With r2SCAN + spin-orbit coupling, we obtain for LaCr2C2 [Fddd] a magnetocrystalline anisotropy constant of 0.24 MJ/m³ and an E<sub>MAE</sub> of 0.050 meV per magnetic atom.

Calculations on GeO<sub>6</sub>RuTl [P312, #149] with r2SCAN + spin-orbit coupling yield a magnetocrystalline anisotropy constant of 1.49 MJ/m³ and an E<sub>MAE</sub> of 0.97 meV per magnetic atom.

Calculations on W2CoRh5 [Amm2] with r2SCAN + spin-orbit coupling yield a magnetocrystalline anisotropy constant of 0.40 MJ/m³, an E<sub>MAE</sub> of 0.27 meV per magnetic atom and a spin magnetisation of 0.18 T.

Calculations on MnPt2Ag [P4/mmm] with r2SCAN + spin-orbit coupling yield a magnetocrystalline anisotropy constant of 0.84 MJ/m³.